With PBEsol+DMFT, we obtain for MnCu₄Al₅ (P4/mmm, No. 123) (-0.75% equibiaxial strain in (100)) an electronic heat capacity coefficient γ of 28.01 mJ/(mol K²).

With PBEsol+DMFT, we obtain for a (100)-oriented surface of SrFeB (P4/nmm, No. 129) (3.7 Å slab) an electronic heat capacity coefficient γ of 6.378 mJ/(mol K²).

With PBEsol+DMFT, we obtain for L12 PtNi₃ an electronic heat capacity coefficient γ of 38.556 mJ/(mol K²).

With PBEsol+DMFT, we obtain for Ti₅Fe (Cmmm, No. 65) an electronic heat capacity coefficient γ of 24.474 mJ/(mol K²).

Calculations on NbCu₃Al₂ (P6₃/mmc, No. 194) with PBEsol+DMFT yield an electronic heat capacity coefficient γ of 5.478 mJ/(mol K²).

Calculations on TiIr₂ (Cmmm, No. 65) with PBEsol+DMFT yield an electronic heat capacity coefficient γ of 4.344 mJ/(mol K²).

Calculations on Au₂AgNiIn₂ (C2, No. 5) (+3% equibiaxial strain in (010)) with PBEsol+DMFT yield an electronic heat capacity coefficient γ of 8.214 mJ/(mol K²).

Calculations on Mg5NiIn (P4/mmm) with PBEsol+DMFT yield an electronic heat capacity coefficient γ of 5.999 mJ/(mol K²).